| crystal | space group | functional | remark | result |
|---|---|---|---|---|
| CdZn2TeSe2 | Cmc21, No. 36 | r2SCAN+rVV10 | - | magnetic moment 0.00 μB/formula unit |
| Ti12Al7Si17 | Amm2 | PBEsol | - | magnetic moment per formula unit 0.00 μB |
| KLaMo2O8 | I-4, No. 82 | r²SCAN | - | total magnetic moment 0.00 μB per formula unit |
| Mo2InGaO8 | C2, No. 5 | HSE06 | another spin order may be lower | total magnetic moment per formula unit 2.00 μB |
| Heusler Rh2MnSn | Fm-3m | PBE | in its own antiferromagnetic order | magnetic moment 0.00 μB/formula unit |
| Nd2PdTe3 | Pnma, No. 62 | r2SCAN+rVV10 | 4f moments left out | magnetic moment 0.00 μB per formula unit |
| CsAgCdTeSe | Pnma, No. 62 | HSE06+D3 | - | magnetic moment per formula unit 0.00 μB |
| Cs3CuBr2F3 | C2/m, No. 12 | r²SCAN | - | total magnetic moment per formula unit 0.00 μB |
| BaFe2N4O14 | C2/c, No. 15 | HLE17 | doubtful | magnetic moment 0.00 μB per formula unit |
| CsYHg2Cd2 | P-3m1, No. 164 | r²SCAN | - | magnetic moment per formula unit 0.00 μB |
| CuGaCl4 | P-42c, No. 112 | r2SCAN+rVV10 | - | magnetic moment 0.00 μB per formula unit |
| Ni2F5 | Cmmm | r2SCAN+U | - | magnetic moment per formula unit 0.00 μB |
| La3TiAl2O9 | P4/mmm, No. 123 | vdW-DF | another spin order may be lower | total magnetic moment 0.77 μB per formula unit |
| TiNbCo4 | F-43m | LDA | doubtful | total spin moment 0.00 μB per formula unit |
| InCo3N | Pm-3m | PBEsol | - | total spin moment 2.58 μB per formula unit |
| Mg2CdO3 | P-3m1 | r²SCAN | - | total magnetic moment 0.00 μB/formula unit |